Compound  Symmetry  Functional  Result
Pd₄TiZr₅  P4/mmm  r2SCAN  unit-cell volume 188.7 Å³; number of formula units Z 1; volume per atom 18.87 Å³
VFeLiO₄  Cmcm  MACE-MPA-0 (machine-learned potential)  unit-cell volume 329.0 Å³; number of atoms in the cell 28